Simulation summary

At the r2SCAN meta-GGA level, the (101) surface of SrPd2Ge2 [I4/mmm] (ending in half a plane of Sr over Pd) shows a surface energy of 1.0 J/m².

At the HSE06 hybrid DFT level, Au2TiAl [P4/mmm] shows a net magnetic moment of 0.3 μB per atom.

According to DFT-LDA, TmNi2RuBe2 [Cmmm] has a volume of 12 Å³ per atom.

According to r²SCAN with HSE06 band edges, a scandium self-interstitial (Sc(i)) in scheelite-type ScVO4 [I4_1/a] (in the growth limit that most favours this defect) has a formation energy with Fermi level in mid gap of 2.64 eV.

At the r2SCAN meta-GGA level, Ca2ScPt4Al3 [P-4m2] shows an electrons per atom (filled shells, Sc 3d) of 1.8, a band centre from the Fermi level (filled shells, Sc 3d) of -2.68 eV, an electrons per atom (filled shells, Pt 5d) of 9.1, a band centre from the Fermi level (filled shells, Pt 5d) of -3.89 eV, an electrons per atom (filled shells, Al 3p) of 2.4 and a band centre from the Fermi level (filled shells, Al 3p) of -3.29 eV.

At the DFT-LDA level, K2PdHg2Cl8 [C2/m] (remark: doubtful: it relaxed to a cell whose proportions differ from the given one's by over 8%) shows a mean electron effective mass of 1.70 electron masses.

At the r2SCAN meta-GGA level, KCu7CdO2(SeO3)2Cl9 [C2/m] shows a distance to the next valence band of its spin of 0.02 eV.

At the MACE-MPA-0 (machine-learned potential) level, CaMnRhP2 [I-4m2] ([100] axis strained uniaxially by +0.5%) shows a volume of 16 Å³ per atom.

According to r2SCAN meta-GGA, MgRh4Zn2Sn [P4/mmm] has an interband ε2 (3 eV) of 11 and an interband ε2 (5 eV) of 4.9.

According to r2SCAN meta-GGA, BaPr2PdO5 [P4/mbm] has a rms displacement along one axis at 298 K (Ba) of 0.099 Å, a rms displacement along one axis at 298 K (Pr) of 0.066 Å, a rms displacement along one axis at 298 K (Pd) of 0.062 Å and a rms displacement along one axis at 298 K (O) of 0.095 Å.

At the r2SCAN meta-GGA level, Mg2RhIrO6 [R3] shows a density of 7.06 g/cm³, an energy above competing phases of 90 meV/atom, a cohesive energy of 4.99 eV/atom and a states at Fermi level of 0.29 per eV per atom.

According to r²SCAN shifted to the HSE06 gap, MgScCrS4 [Imma] has a computed onset above band gap of 0.26 eV, an onset of direct absorption at 10 per μm of 2.93 eV, a direct absorption at 589 nm of 0.00 per μm and an efficiency of an ideal solar cell 0.5 μm thick by direct absorption of 7.2 %.

According to r2SCAN meta-GGA, pyrite-type PbO2 has a states at Fermi level with spin-orbit coupling of 0.04 per eV per atom.

At the r²SCAN+rVV10 level, CuTiSbS4 [P21/m] shows a formation energy of -0.8 eV per atom.

At the r²SCAN+rVV10 level, Cs3Ce3ThSe8 [R-3m] shows an electron density of states mass of 3.4 m_e, an effective density of conduction states at 300 K of 1.5e+20 per cm³, a distance to the next conduction band of its spin of 0.00 eV, a distance to the conduction bottom of the other spin of 0.03 eV, a hole density of states mass of 19 m_e and an effective density of valence states at 300 K of 2.1e+21 per cm³.

At the r²SCAN+rVV10 level, C18H20CoN4O6 [P-1] shows an elastic constant (C11) of 30.6 GPa, an elastic constant (C12) of 17.8 GPa, an elastic constant (C13) of 18.3 GPa, an elastic constant (C22) of 51.1 GPa, an elastic constant (C23) of 16.4 GPa and an elastic constant (C33) of 46.1 GPa.

At the r²SCAN+rVV10 level, Na3Ce2USe6 [C2/m] shows a volume of 27 Å³ per atom.

At the r²SCAN with HSE06 band edges level, a vacancy on the beryllium sublattice (VBe) in Ag2BeGeSe4 [I-4] (in the growth limit that most favours this defect) (remark: further charges may be stable) shows a formation energy with Fermi level at valence band top (charge -2) of 2.13 eV.

At the r2SCAN meta-GGA level, AuCdSb [F-43m] shows a bulk modulus of 81 GPa.

At the DFT (PBEsol) level, VRh2Ga [P4/mmm] shows a density of states within about 0.2 eV of the Fermi level of 0.651 states/eV per atom, a mean Fermi velocity of 4.586 10⁵ m/s, a shear modulus (Hill average) of 107.4 GPa, a Young's modulus (Hill average) of 279.6 GPa, an elastic constant C11 of 413.3 GPa and an elastic constant C12 of 111.7 GPa.

At the r2SCAN meta-GGA level, Mg2Fe3P [R-3m] shows a states at the Fermi level of 0.67 per eV per atom.

At the r2SCAN meta-GGA level, the (110) surface plane of Cu2InSe2S [Cmc2_1] shows a surface energy of 0.4 J/m².

At the r²SCAN+rVV10 level, a-B45C10N45 (1.925 g/cc) (remark: a learned potential made the glass) shows a Cahill-Pohl minimum thermal conductivity at 300 K of 1.6 W/(m K), a Cahill-Pohl minimum thermal conductivity at high temperature of 2.3 W/(m K), a longitudinal speed of sound of 9.56 km/s and a transverse speed of sound of 5.42 km/s.

At the r2SCAN meta-GGA level, elpasolite K2NaCuF6 shows a net magnetic moment of 0.0 μB per atom.